{"formula": "Hf2GeN", "sg": "P63/mmc, no. 194", "xc": "Meep, on r2SCAN", "wire grid's extinction ratio at 365 nm [dB]": 29.8, "wire grid's transmittance at 365 nm [%]": 67}
{"formula": "SrIrPtAl5", "sg": "Imm2", "xc": "r2SCAN", "states at the Fermi level [per eV per atom]": 0.39}
{"formula": "TiWN", "sg": "Imma, no. 74", "xc": "PBEsol", "lowest optical phonon at the zone centre (negative if imaginary) [cm⁻¹]": 132.0, "electron-phonon coupling constant λ": 0.443, "electrons' mean free path at 300 K [nm]": 4.773}
{"formula": "NiPt2In4", "sg": "R-3m, no. 166", "xc": "r2SCAN", "states at the Fermi level per eV per atom of its element (Ni 3d)": 0.69, "states at the Fermi level per eV per atom of its element (Pt 5d)": 0.28, "states at the Fermi level per eV per atom of its element (In 5s)": 0.097, "states at the Fermi level per eV per atom of its element (In 5p)": 0.44}